1. SrTiO₃/Pb₀.₅Ba₀.₅TiO₃ heterostructure, (001) orientation, at the in-plane lattice constant of SrTiO₃: a dielectric-dependent hybrid + spin-orbit coupling valence band offset of SrTiO3 with respect to Pb0.5Ba0.5TiO3 -0.791 eV, theoretical E_g(SrTiO₃) 3.447 eV, theoretical E_g(Pb0.5Ba0.5TiO3) 2.465 eV
2. PbTiO3/Ba0.5Sr0.5TiO3 on K0.5Na0.5TaO3(001): a dielectric-dependent hybrid + spin-orbit coupling valence band offset of PbTiO₃ with respect to Ba₀.₅Sr₀.₅TiO₃ 0.805 eV, theoretical E_g(PbTiO₃) 2.47 eV, theoretical E_g(Ba₀.₅Sr₀.₅TiO₃) 3.29 eV